Simulation summary

Compound	Symmetry	Theory	Result
V2(HPO4)3(PO4)	P1	r2SCAN+U	cell volume 264.5 Å³; number of atoms in the cell 25
corundum-type Rh2O3	-	RPBE	cell volume (hexagonal axes, Z = 6) 333.3 Å³